Simulation summary

Compound  Functional  Spacing [Å]
SrO-ended cubic perovskite-type SrTiO3(001)/Pd(001) interface  r2SCAN+rVV10  2.38
Cr(110) on TiO2(101) (rutile structure)  r2SCAN+rVV10  1.34